Compound & Symmetry & System & Theory & Position of the highest occupied 4f level (r2SCAN+U) [eV] & r2SCAN+U energy of the lowest unoccupied 4f state [eV] \\
\hline
EuLu2O4 & Pnma & U: 5, valence: 2, element: Eu & r2SCAN+U, with Eu²⁺ and U = 5 eV & 1.6 & 12.20 \\